{"formula": "monoclinic cobalt pyrovanadate (Co2V2O7)", "sg": "P21/c, #14", "case": "temperature: 300", "xc": "r2SCAN+U", "share of the heat-carrying phonons' scattering that is by four-phonon collisions at 300 K by the Boltzmann equation in r2SCAN+U [%]": 4.3, "free path beyond which half of the heat is carried at 300 K by the Boltzmann equation in r2SCAN+U [nm]": 51.4}